1. CuTi2Te4 [C2/m]: HSEsol+SOC cell volume V 323.1 Å³, number of formula units Z 2
2. elemental silver: MACE-MPA-0 (machine-learned potential) unit cell volume (4 atoms) 72.07 Å³, volume per atom 18.02 Å³
3. CaMg3 [P63/mmc, hexagonal]: revTPSS volume of the unit cell (Z = 2) 213.2 Å³
4. Au2TiF6 [P-31m, trigonal]: DFT (PBEsol) (remark: doubtful) unit cell volume 123.8 Å³, number of atoms in the cell 9
5. Sn4CdSe2Te3 [R3m]: PET-OMAD-S (machine-learned potential) unit cell volume (hexagonal axes, 30 atoms) 845.8 Å³
6. cadmium polonide [F-43m, cubic]: DFT-LDA unit cell volume 292.6 Å³, number of formula units Z 4
7. GdHfN2 [R-3m, rhombohedral]: DFT (PBE) conventional cell volume (hexagonal axes, Z = 3) 159.7 Å³
8. Cs3PmHo2S6 [C2/m, monoclinic]: r²SCAN+rVV10 unit cell volume 694.3 Å³, number of atoms in the cell 24, volume per atom 28.93 Å³
9. 4H-Si [P63/mmc]: r2SCAN meta-GGA cell volume V (8 atoms) 160.8 Å³
10. PrEuTiO4 [Pna21]: r²SCAN+U unit cell volume 387.8 Å³, number of formula units Z 4
11. MnO [R-3m]: r²SCAN+U cell volume (hexagonal axes, Z = 18) 395.6 Å³, volume per atom 10.99 Å³
12. gallium(II) selenide [Pnnm, orthorhombic]: r2SCAN meta-GGA conventional cell volume 210.6 Å³, number of formula units Z 4
13. rock salt-derived Mg2NbN3 [C2/m, monoclinic]: r2SCAN meta-GGA conventional cell volume (24 atoms) 249.8 Å³
14. Ba5Ge3H [I4/mcm]: r²SCAN+rVV10 cell volume 1180 Å³, number of atoms in the cell 36
15. Ru4GeSi3 [R3, rhombohedral]: DFT (PBE) unit cell volume (hexagonal axes) 326.9 Å³, number of formula units Z 3
16. LaPdSb [P63mc]: DFT (PBEsol) unit cell volume 146.3 Å³, number of formula units Z 2
17. SrSc2Po4 [P2/c, monoclinic]: r²SCAN+rVV10 conventional cell volume (14 atoms) 500.2 Å³, volume per atom 35.73 Å³
18. Zr5TeS3 [Cm, monoclinic]: r2SCAN meta-GGA volume of the unit cell (Z = 2) 388.1 Å³
19. Ta2MnB2 [P4/mbm, tetragonal]: r2SCAN meta-GGA unit-cell volume (10 atoms) 112.0 Å³, volume per atom 11.20 Å³
20. Zn3CoTe5 [P3, trigonal]: r²SCAN+rVV10 volume of the unit cell (Z = 8) 1927 Å³
21. MnIr2B3 [P-62m]: r2SCAN meta-GGA volume of the conventional unit cell 59.16 Å³, number of atoms in the cell 6
22. ZrTeS4 [C2/m]: rVV10 unit-cell volume (Z = 2) 290.8 Å³
23. molybdenum(V) sulfide [C2/m, monoclinic]: r²SCAN+rVV10 volume of the conventional unit cell 1603 Å³, number of formula units Z 12
24. Y2AgZn16 [R3m, rhombohedral]: r2SCAN meta-GGA unit cell volume (hexagonal axes, 57 atoms) 890.3 Å³
25. Sn2GeRuS4 [P1]: HSEsol volume of the unit cell (8 atoms) 166.2 Å³
26. LaTi2Ir3 [P4/mmm, tetragonal]: vdW-DF3-opt2 unit-cell volume (Z = 1) 102.6 Å³
27. GeSn5N8 [Pm]: PET-OMat-S+D3(BJ) (machine-learned potential) volume of the conventional unit cell 218.9 Å³, number of formula units Z 1
28. AgSbTe [C2/m, monoclinic]: r²SCAN+rVV10 unit cell volume 334.3 Å³, number of atoms in the cell 12, volume per atom 27.86 Å³
29. In6PAs2Sb3 [Cm, monoclinic]: r2SCAN meta-GGA unit cell volume 750.5 Å³, number of formula units Z 2
30. Ta3B2 [P4/mbm, tetragonal]: PET-OMAD-S (machine-learned potential) cell volume V 123.9 Å³, number of formula units Z 2
31. Nb4N5 [I4/m, tetragonal]: PET-OMAD-S (machine-learned potential) volume of the conventional unit cell (Z = 2) 198.9 Å³
32. HfMn2O3 [P-62c]: HSE03 volume of the unit cell 140.8 Å³, number of formula units Z 2, volume per atom 11.73 Å³